First-principles data

monoclinic Mg₂ScO₂(BO₃) (space group Cm, #8) / r2SCAN meta-GGA / bulk modulus: 155 GPa
In3GaSe2S2 (space group R3m) / MACE-MPA-0+D3(BJ) (machine-learned potential) / bulk modulus: 30 GPa
rhombohedral HgZnSSe (space group R3m, #160) / PET-OMAD-S (machine-learned potential) / bulk modulus: 58 GPa
tetragonal SiS2 (space group I-42d), -1.5% biaxial strain in the (001) plane / GGA-PBEsol / bulk modulus: 28 GPa